DFT results

tetragonal ScMnPt$_{2}$ (I4/mmm) / r2SCAN / volume of the conventional unit cell (8 atoms): 130.7 Å³
triclinic K$_{3}$AgMg$_{4}$(PO$_{4}$)$_{4}$·4H$_{2}$O (P1) / r2SCAN / cell volume V: 433.6 Å³ / number of atoms in the cell: 40
orthorhombic Sc$_{4}$ZrN$_{5}$ (Immm) / LDA / volume of the unit cell: 219.6 Å³ / number of formula units Z: 2 / volume per atom: 10.98 Å³
cubic TlAgTe (P2$_{1}$3) / r2SCAN+rVV10 / unit cell volume (12 atoms): 363.5 Å³ / volume per atom: 30.29 Å³
monoclinic C$_{4}$H$_{6}$As$_{10}$ (P2$_{1}$/c) / rVV10 / volume of the unit cell (Z = 2): 718.6 Å³
ceria (CeO$_{2}$) (Fm$\bar{3}$m) / PBEsol / cell volume V (12 atoms): 157.3 Å³ / volume per atom: 13.11 Å³
CaBeSn2As4 (I-4) / r2SCAN+rVV10 / cell volume V: 424.3 Å³ / number of atoms in the cell: 16
TiNiSi-type TiPtGe / r2SCAN / unit cell volume (Z = 4): 187.1 Å³
trigonal Co$_{2}$AgAl$_{3}$ (P3m1) / EAM (force field) / conventional cell volume: 89.30 Å³ / number of atoms in the cell: 6 / volume per atom: 14.88 Å³
monoclinic Ca$_{2}$TiIrO$_{6}$ (P2$_{1}$/c) / r2SCAN / unit-cell volume: 225.6 Å³ / number of atoms in the cell: 20
HfZrS4 (I-4m2) / PBE / volume of the conventional unit cell: 289.0 Å³ / number of atoms in the cell: 12
rhombohedral TaHf$_{4}$C$_{2}$N$_{3}$ (R$\bar{3}$m) / LDA / unit cell volume (hexagonal axes): 337.1 Å³ / number of atoms in the cell: 30 / volume per atom: 11.24 Å³
rhombohedral Ag$_{6}$BiAsO$_{8}$ (R3) / PBEsol (remark: doubtful: it relaxed to a cell whose proportions differ from the given one's by over 8%) / volume of the conventional unit cell (hexagonal axes): 678.2 Å³ / number of formula units Z: 3
orthorhombic Y$_{4}$PtGa$_{3}$ (Imm2) / r2SCAN / cell volume V (16 atoms): 375.1 Å³
orthorhombic Sc$_{2}$ZrCo (Cmcm) / r2SCAN / conventional cell volume: 322.1 Å³ / number of atoms in the cell: 16
trigonal ScPaGeO$_{6}$ (P$\bar{3}$1c) / r2SCAN / cell volume (Z = 2): 216.7 Å³
rhombohedral YCl$_{2}$ (R3m) / r2SCAN+rVV10 / unit-cell volume (hexagonal axes, Z = 3): 228.6 Å³
hexagonal CaPt$_{3}$Al$_{2}$ (P6/mmm) / HSEsol / conventional cell volume (6 atoms): 103.5 Å³
HfW (Fd-3m) / r2SCAN / unit cell volume (Z = 8): 290.3 Å³
orthorhombic Zr$_{3}$Pd$_{2}$Si$_{3}$ (Cmcm) / PET-OMat-S (machine-learned potential) / cell volume (32 atoms): 545.0 Å³ / volume per atom: 17.03 Å³
BaZnO2 (Cmcm) / r2SCAN / cell volume V (Z = 4): 295.5 Å³ / volume per atom: 18.47 Å³
Fe3CoGa (Cm) / r2SCAN / cell volume: 239.2 Å³ / number of atoms in the cell: 20 / volume per atom: 11.96 Å³
orthorhombic Ba$_{2}$YInTe$_{5}$ (Cmc2$_{1}$) / r2SCAN / conventional cell volume (36 atoms): 1340 Å³
LiFeCrVO7 (P1) / r2SCAN+U / volume of the conventional unit cell: 129.7 Å³ / number of formula units Z: 1
orthorhombic Pt$_{2}$GeSi (Pmc2$_{1}$) / r2SCAN / unit cell volume: 126.2 Å³ / number of formula units Z: 2
orthorhombic SrMgZn$_{2}$H$_{8}$ (Cmmm) / r2SCAN / volume of the conventional unit cell (Z = 2): 264.0 Å³
orthorhombic CuCoPtNi (Pmmm) / SevenNet-l3i5 (machine-learned potential) / volume of the conventional unit cell: 49.67 Å³ / number of atoms in the cell: 4
tetragonal NaO$_{4}$I (I4$_{1}$/a) / LDA / cell volume (24 atoms): 307.4 Å³
hexagonal SrAg$_{2}$Ga (P6$_{3}$/mmc) / r2SCAN / volume of the unit cell: 194.5 Å³ / number of formula units Z: 2 / volume per atom: 24.31 Å³
triclinic BiTe$_{2}$Br$_{4}$ (P$\bar{1}$) / rVV10 / unit cell volume (Z = 2): 499.0 Å³
orthorhombic FeTe$_{2}$ / r2SCAN / conventional cell volume: 127.1 Å³ / number of formula units Z: 2
tetragonal Sc$_{5}$In$_{2}$Si (I4/mcm) / r2SCAN / volume of the unit cell: 696.3 Å³ / number of formula units Z: 4